DFT results

compound	space group	theory	CIE 1976 lightness	CIE 1976 a* coordinate	b*	CIELAB chroma C*
TiGa3	Pm-3m	r2SCAN	78	-8	2	8